Calculations on tetragonal CdSiN2 (I-42d) (at 15 gigapascals) with HISS yield a theoretical smallest valence-to-conduction band gap at the same k-point of 4.821 eV. Calculations on orthorhombic C4H4I2ZnN2 (Imma) with sX-LDA yield a theoretical smallest valence-to-conduction band gap at the same k-point of 2.586 eV and a hole conductivity effective mass (directional harmonic mean) of 0.699 m_0. With r2SCAN+D4, we obtain for tetragonal HgCd2MgS4 (I-42m) ((001) in-plane biaxial strain of +1%) a theoretical smallest valence-to-conduction band gap at the same k-point of 1.554 eV. Calculations on C2H6N10O2 (P-1) (at 6 GPa) with DD-RSH-CAM yield a theoretical smallest valence-to-conduction band gap at the same k-point of 5.840 eV.